InAl2PAs2 [Imm2], at 1 GPa / DFT (r2SCAN) / V/N 23 Å³ per atom
Co₄GaN₂Zn [#187] / DFT (PBEsol) / V/N 10 Å³ per atom
NiPdPt₂ [#160] / DFT (r2SCAN) / V/N 14 Å³ per atom
YbCo2Ga2 [I4/mmm], -3% biaxial strain in the (001) plane / r2SCAN+rVV10 / V/N 15 Å³ per atom
ordered Zr₀.₅Ti₀.₅Nb₂Cd [#115], 1 + 1 superlattice / DFT (PBEsol) / V/N 18 Å³ per atom
CdIrRh₆ [#123] / hybrid DFT (HSE06) / V/N 14 Å³ per atom
GePSbZn [#8] / hybrid DFT (HSE06) / V/N 24 Å³ per atom
CoFe₂Ir₇Ni₂ [#65], 1 + 1 superlattice / DFT (r2SCAN) (remark: doubtful) / V/N 13 Å³ per atom
Ca₂LaTe₄Y [#10] / r2SCAN+rVV10 / V/N 31 Å³ per atom
Ba₃NiZn₂ [#62] / DFT (r2SCAN) / V/N 35 Å³ per atom
C₃Ca₃S [#1] / DFT (r2SCAN) / V/N 18 Å³ per atom
CoNi₃Sn₂Y₄ [#8] / DFT (PBEsol) / V/N 20 Å³ per atom